Computed values

Task: estimate the r²SCAN+rVV10 result for Tl₄CuAg₃S₄ (thallium copper silver sulfide) in I-42m (remark: doubtful: the cell and its end members may not have kept one structure).
Answer: E_mix (ref. TlCuS and TlAgS, both P4/nmm) 17.64 meV/atom

Q: What does OFR2 give for Nb5Ga in Cmmm?
A: The calculated electronic band gap is 0.00 eV.

Task: estimate the hybrid DFT (HSE06) result for the (Al_C–Cᵢ) defect complex in C (carbon) in Fd-3m (remark: Al_C–C_i(+3) has rearranged away from the named sites; Al_C–C_i(+3) may not be converged).
Answer: binding energy Eb (EF at the VBM, positive if bound) 4.91 eV

Q: What does r²SCAN+rVV10 give for AuGaTe₄ (gold gallium telluride) in C2/m?
A: The C_abs/V of a small sphere in water (400–700 nm) is 14 μm²/μm³ and the C_abs/V of a small sphere in water (700–1350 nm) is 3.0 μm²/μm³.